Calculated properties

Calculations on AgMo (Cmmm, #65) with MACE-MPA-0 (machine-learned potential) yield a unit cell volume (Z = 2) of 66.21 Å³ and a volume per atom of 16.55 Å³. Calculations on Ca2MgNiO6 (P4/mmm, #123) with DFT-PBEsol yield a unit cell volume of 109.3 Å³ and a number of formula units Z of 1. Calculations on Ruddlesden-Popper Ba2O4Sn with PET-OMAD-S (machine-learned potential) yield a unit cell volume of 227.9 Å³, a number of formula units Z of 2 and a volume per atom of 16.28 Å³. With r2SCAN+D3(BJ), we obtain for NbReS2Te2 (P-6m2, #187) a unit cell volume (6 atoms) of 132.9 Å³ and a volume per atom of 22.15 Å³. With BEEF-vdW, we obtain for Pt2Ta5W (P-4m2, #115) a unit cell volume (8 atoms) of 138.5 Å³. With SevenNet-l3i5 (machine-learned potential), we obtain for Ga2PtRhTi2 (P-6m2, #187) a unit cell volume (6 atoms) of 92.24 Å³. Calculations on Au3PS3 (R3c, #161) with PET-MAD-S 1.6 (machine-learned potential) yield a unit cell volume (hexagonal axes) of 919.9 Å³ and a number of formula units Z of 6. Calculations on CdLaLiP2 (Pmmm, #47) with MACE-MPA-0 (machine-learned potential) yield a unit cell volume of 101.3 Å³, a number of atoms in the cell of 5 and a volume per atom of 20.27 Å³. With DFT-r2SCAN, we obtain for HfSe2 (I-42d, #122) a unit cell volume (12 atoms) of 402.5 Å³. Calculations on Pd5SiZn2 (Pbam, #55) with DFT-PBEsol yield a unit cell volume (Z = 2) of 221.1 Å³ and a volume per atom of 13.82 Å³. Calculations on P4Sc3V (P3m1, #156) with PET-OMat-S (machine-learned potential) yield a unit cell volume of 140.4 Å³, a number of formula units Z of 1 and a volume per atom of 17.55 Å³. Calculations on Br2HSc (P63/mmc, #194) with PET-OMAD-S+D3(BJ) (machine-learned potential) yield a unit cell volume of 142.4 Å³ and a number of formula units Z of 2. Calculations on B2GaInN4 (Amm2, #38) with DFT-HSE06 yield a unit cell volume of 146.8 Å³ and a number of formula units Z of 2. Calculations on Ag3B3NiO7 (P-1, #2) with PBE+U yield a unit cell volume of 341.3 Å³, a number of formula units Z of 2 and a volume per atom of 12.19 Å³. Calculations on KNa2RbTe4Zr (P2, #3) with DFT-PBEsol yield a unit cell volume of 368.8 Å³, a number of formula units Z of 1 and a volume per atom of 40.97 Å³. With DFT-PBEsol, we obtain for Al2Te5 (C2/m) a unit cell volume of 420.3 Å³ and a number of atoms in the cell of 14.